First-principles data

Task: estimate the DFT-r2SCAN result for YScMn2Si2C [Cm] (remark: metallic, and in good metals electrons carry most of the heat).
Answer: bulk/shear modulus ratio 1.51, longitudinal acoustic velocity 6.43 km s⁻¹, transverse sound velocity 3.82 km s⁻¹, mean sound velocity vm 4.23 km s⁻¹, θ_Debye 505 K and κ_min 1.3 W/(m·K)

Q: What does PBEsol + SOC give for Y3HfN4 [Cmmm]?
A: The ρ (I ∥ a) at 300 K is 14 μΩ-cm, the electrical resistivity along the b axis at 300 K is 15 μΩ-cm and the resistivity ρc at T = 300 K is 14 μΩ-cm.

Q: What does r2SCAN + SOC give for SrCa2Te3 [Immm]?
A: The intrinsic charge-carrier density (ni, 900 K) is 1.8e+15 cm^-3.

Task: estimate the DFT-r2SCAN result for Zr2Ru [I4/mmm].
Answer: 4d-projected local density of states at the Fermi level per eV per zirconium atom 0.81 and 4d-projected local density of states at the Fermi level per eV per ruthenium atom 0.61

Q: What does DFT-HSE06 give for ordered SiSe0.25S0.75 [P-1]?
A: The calculated minimum direct energy gap is 0.71 eV.

Q: What does r2SCAN+rVV10 give for Ag2AlGeTe4 [Pmn21]?
A: The ωp is 2.27 eV, the root mean square (RMS) electron velocity on the Fermi surface is 5.49 ×10⁵ m/s, the product of resistivity and mean free path is 52.5 ×10⁻¹⁶ Ω m², the min. plasma freq. is 0.29 eV, the maximum plasma energy ħω_p is 3.84 eV and the ρλ product along the best axis is 18.3 ×10⁻¹⁶ Ω m².

Q: What does r2SCAN+rVV10 give for ZnGaAlTe4 [I-4]?
A: The n(Te 5s) per atom summed over filled states is 1.7, the mean energy of the filled tellurium 5s states measured from the valence band edge is -10.90 eV, the n(Te 5p) per atom summed over filled states is 4.5 and the mean energy of the filled tellurium 5p states measured from the valence band edge is -2.32 eV.

Q: What does DFT-HSE06 give for an As dopant on a Si site in KSi2P3 [C2/c] (crystallographic site 8f, atomic coordinates (0.22, 0.44, 0.63))?
A: The (+/0) level relative to the valence band maximum is 1.47 eV and the (+/0) level's depth below the conduction band minimum is 0.21 eV.

Q: What does DFT-r2SCAN give for Sr3Sc2Ir2O12 [P42/n]?
A: The magnetic moment is 0.00 μB/atom.

Task: estimate the DFT-r2SCAN result for Zr3Fe4Ge2Si2 [Immm].
Answer: Vzz(Si) -2.56 ×10²¹ V/m² and asymmetry parameter η of the Si EFG tensor 0.02

Q: What does DFT-r2SCAN give for Sc2Ni2Al [Immm]?
A: The volume per atom is 16.0 A^3/atom.

Q: What does r2SCAN + SOC give for free carriers (electrons) in ZrTi2O6 [Cm]?
A: The thermoelectric power (TEP) at 300 K with doping of 1e+18 per cubic centimetre is -648 μV/K, the thermoelectric power (TEP) at 300 K with doping of 1e+19 per cubic centimetre is -450 μV/K, the thermoelectric power (TEP) at 300 K with doping of 1e+20 per cubic centimetre is -256 μV/K and the thermoelectric power (TEP) at 300 K with doping of 1e+21 per cubic centimetre is -92 μV/K.